VHf2C3 (P-3m1), (10-10) surface plane, 10.9 Å slab by DFT (PBEsol) => work function 3.32 eV
PrO (Fm-3m), (100) surface, ending in PrO over PrO by DFT (r2SCAN) => work function 2.77 eV
purple plague (gold dialuminide) (Fm-3m), (111) surface plane by DFT (PBEsol) => work function 4.46 eV
RhTi5Sb2 (I4/mcm), (110) surface plane, outermost layer half a layer of Ti2Sb2, subsurface 2 Ti by DFT (r2SCAN) => work function 4.12 eV
AgCu3Al3 (R3m), (11-20) surface, 6.9 Å film by DFT (PBEsol) => work function 4.26 eV
CoZr2H5 (P4/ncc), (001) surface plane, outermost layer 4 Zr, subsurface 4 H and Co by DFT (r2SCAN) => work function 3.58 eV
ZrNi4In (F-43m), (111) surface, ending in In over Ni by DFT (r2SCAN) => work function 4.60 eV
B8 aluminium arsenide, (11-22) surface plane by DFT (r2SCAN) => work function 5.07 eV
tetragonal FeZr2, (110) surface plane, outermost layer 2 Zr, subsurface Zr by DFT (r2SCAN) => work function 3.49 eV
Ti3Zr (P63/mmc), (20-21) surface plane by DFT (r2SCAN) => work function 3.86 eV
Sr3Hg2 (P4/mbm), (100) surface by DFT (r2SCAN) => work function 2.62 eV
MgCu6O8 (Fm-3m), (110) surface plane, outermost layer half a layer of O, subsurface half a layer of Cu, half a layer of O and Cu2MgO4 by DFT (r2SCAN) => work function 5.62 eV